| compound | symmetry | case | theory | remark | result | observed |
|---|---|---|---|---|---|---|
| LaAc₂ThBi₄ | P2/m | - | r2SCAN+rVV10 | - | avg. Im ε_inter for λ from 800 to 2500 nm 2.1 | - |
| Ti₂AlC (0001) grown on Fe₃C (010) | - | - | r2SCAN+rVV10 | - | minimum distance across the interface d_min 2.19 Å | - |
| Cs3BAs2 | C2/c | - | r2SCAN+rVV10 | - | ΔE_hull 0.0 meV per atom; crystal binding energy relative to isolated atoms 3.01 eV per atom; crystallographic density Dx 4.04 g/cm³ | Cs3BAs2 (phase not stated): density 3.929 g/cm³ (monoclinic, calculated from X-ray cell) |
| VNi₂Cu | P4/mmm | - | DFT (r2SCAN) | - | net magnetization 0.05 μB per atom | - |
| SrCa₂Zn₉ | R3̄m | - | DFT (r2SCAN) | - | K0 59 GPa | - |
| ScAuTe₂ | R3̄m | - | SCAN | - | cell volume per atom 32.3 Å³/atom | - |
| CaMnSiS₄ | Cmcm | - | DFT (r2SCAN) | - | net magnetization 0.00 μB per atom | - |
| BaCo₂SbAs | I4mm | - | PBEsol+SOC | - | calculated band gap 0.00 eV | - |
| ordered EuMg₀.₅Zn₀.₅Al₃ | C222 | under biaxial strain of +3% in the (100) plane, other dimensions fixed | DFT-PBEsol | - | spin polarization near the Fermi level 69.34 %; largest local spin magnetic moment μ_spin 6.820 μB; total energy per atom referenced to zero strain 16.67 meV per atom; mean biaxial stress (tension positive) 4.023 GPa | - |
| SrGa₂SnO₆ | R3̄ | - | hybrid DFT (HSE06) | - | high-frequency relative permittivity 3.12; refr. index 1.77; Δn 0.168; sub-gap reflectivity R 0.077; αel 13.8 Å³ per formula unit | - |
| LaHfGa₂ | Cmmm | - | DFT-PBEsol | doubtful: it relaxed to a cell whose proportions differ from the given one's by over 8% | cell volume per atom 21.3 Å³/atom | - |
| HgZn2Se3 | Cc | - | r2SCAN+rVV10 | - | electron effective mass 0.09 m₀ | - |
| BiAl₂Se₄ | P4/nnc | - | r2SCAN with spin–orbit coupling | - | intrinsic carrier conc. (T = 900 K) 1.3e+16 cm^-3 | - |
| enargite-type copper thiophosphate | - | - | DFT (r2SCAN) | - | Cu RMS displacement per axis at 0 K 0.051 Å; P RMS displacement per axis at 0 K 0.045 Å; S RMS displacement per axis at 0 K 0.049 Å | - |
| Ba₃Al₂As₄ | Pnma | at a temperature of 600 K | r2SCAN+rVV10 | - | upper cut-off frequency enclosing 50% of the integrated spectral thermal conductivity κ(ω) for 100 nm grains 32 1/cm; upper cut-off frequency enclosing 90% of the integrated spectral thermal conductivity κ(ω) for 100 nm grains 111 1/cm | - |
| KFeNbSe₃ | P2₁/m | - | DFT (r2SCAN) | - | shortest Fe–Se bond length 2.41 Å; shortest Nb–Se bond length 2.59 Å; shortest K–Se bond length 3.22 Å | - |